Calculated properties

| crystal | space group | theory | remark | total magnetic moment [μB per formula unit] |
|---|---|---|---|---|
| cubic Mg2SnSe4 | Fd-3m | r2SCAN+rVV10 | - | 0.00 |
| orthorhombic Mn3V2O8 | Cmce | r2SCAN+U | - | 5.00 |
| Bi4Sb3S | Pm | r2SCAN+rVV10 | - | 0.00 |
| orthorhombic NbMnSi2 | Pmn21 | DFT (PBEsol) | another spin order may be lower | 1.15 |